DFT results

crystal; symmetry; system; expt.; theory; result
La-Ag-Al-Pb compound LaAg2AlPb; I4mm, No. 107; I4mm ordering, 50% unlike pairs; -; N12; density of states within about 0.4 eV of the Fermi level 0.501 states/eV per atom
Cu2BeSiS4; I-42m, No. 121; (100)-plane biaxial strain: +1%; -; r2SCAN meta-GGA; "lowest optical phonon at the zone centre (negative if imaginary) 108.1 cm⁻¹; mean electronic relative permittivity 6.575; long-wavelength refractive index (mean over directions) 2.564"
ZnxCu1−xWO4 (x = 0.75); P2/c, No. 13; chemically disordered alloy; -; r2SCAN meta-GGA; "interaction parameter 0.152 eV per shared site; density 7.90 g/cm³; volume above Vegard's law -0.4 %"
MoO3; Pm-3m; -; MoO3 (Pnma): Debye temperature 340 K (calorimetric, specific heat); r2SCAN meta-GGA; "bulk over shear modulus 1.87; longitudinal sound speed 9.51 km/s; transverse sound speed 5.31 km/s; mean sound speed 5.91 km/s; Debye temperature 737 K; minimum lattice thermal conductivity 2.0 W/(m K)"
I41/amd SrCu2O2(100) on Fm-3m Rb2Se(111); -; -; -; r2SCAN+rVV10; "work of separation 0.70 J/m²; shortest distance across 2.22 Å; interface dipole 1.70 eV"
silver titanium fluoride AgTiF5; Immm, No. 71; -; -; r2SCAN meta-GGA; density 3.77 g/cm³
Ti-Pd-Pb compound TiPdPb; F-43m, No. 216; temperature: 300; -; HSE06 hybrid DFT; lattice thermal conductivity along c at 300 K by the Boltzmann equation in HSE06 10.05 W/(m K)
cobalt rhodium germanide CoRhGe2; Pmn2_1, No. 31; -; -; r2SCAN meta-GGA; calculated band gap 0.00 eV